Calculated properties

Formula, Space group, Theory, Remark, Result
YCuW2O8, P-1, DFT (r2SCAN), -, cell volume V 154.8 Å³; number of formula units Z 1; volume per atom 12.90 Å³
ordered CdI0.5Cl2.5, C2, hybrid DFT (HSE06), -, conventional cell volume (16 atoms) 645.2 Å³; volume per atom 40.33 Å³
Y3CoO6, Cmc21, r2SCAN+U, -, volume of the unit cell (40 atoms) 530.4 Å³; volume per atom 13.26 Å³
NbO2 (niobium dioxide), Pbca, PET-OMAD-S (machine-learned potential), -, volume of the conventional unit cell (24 atoms) 277.3 Å³
zinc-blende ZnSe, F-43m, SevenNet-l3i5 (machine-learned potential), -, volume of the conventional unit cell 189.1 Å³; number of atoms in the cell 8; volume per atom 23.64 Å³
Cd3SbI3, Pm-3m, SCAN, -, unit cell volume (Z = 1) 226.4 Å³
CeCo2GeSi, I4mm, DFT (r2SCAN), -, unit cell volume (Z = 2) 158.7 Å³; volume per atom 15.87 Å³
KSbP2S6, P21, DFT (r2SCAN), -, unit cell volume 513.2 Å³; number of formula units Z 2; volume per atom 25.66 Å³
Cs3As (cesium arsenide), P63cm, r2SCAN+rVV10, -, unit-cell volume (Z = 6) 1090 Å³
Lu2S2Te, P-3m1, DFT (r2SCAN), -, volume of the unit cell 125.8 Å³; number of formula units Z 1
Pt7Al, Fm-3m, PET-OMAD-S (machine-learned potential), -, volume of the conventional unit cell (32 atoms) 473.5 Å³
Cs2AgPBr6, Fm-3m, hybrid DFT (HSE06), -, volume of the unit cell 1294 Å³; number of atoms in the cell 40; volume per atom 32.34 Å³
Ni2MnRe2TeO14, P-31c, r2SCAN+U+rVV10, -, unit cell volume (40 atoms) 500.8 Å³
Er2O2S, P-3m1, DFT (r2SCAN), -, unit cell volume (Z = 1) 78.90 Å³
MgHgSe2, R3m, DFT (LDA), -, conventional cell volume (hexagonal axes) 321.0 Å³; number of atoms in the cell 12
Co9H, P63mc, DFT (r2SCAN), -, unit cell volume (20 atoms) 195.4 Å³
NiFe3, Pmmm, MACE-MPA-0 (machine-learned potential), doubtful: it relaxed to a cell whose proportions differ from the given one's by over 8%, unit cell volume 46.70 Å³; number of formula units Z 1
Hf4MoIr3, I4/mmm, DFT (r2SCAN), -, unit cell volume 278.6 Å³; number of atoms in the cell 16
Cr4C3O, Cmmm, DFT (r2SCAN), -, cell volume V (Z = 2) 147.3 Å³
TaNiPt, C2/m, DFT (r2SCAN), -, volume of the conventional unit cell 354.2 Å³; number of formula units Z 8
Ti5Al3, I4/mmm, DFT (r2SCAN), -, unit cell volume 261.3 Å³; number of atoms in the cell 16; volume per atom 16.33 Å³
NiSn3Pb, C2221, DFT-PBEsol, -, unit-cell volume (Z = 4) 483.2 Å³; volume per atom 24.16 Å³
CaAgZnSi2, C2, r2SCAN+SOC, -, cell volume V (30 atoms) 552.3 Å³
BiMnCo2O6, Cmcm, PBE+U, -, unit cell volume (40 atoms) 535.6 Å³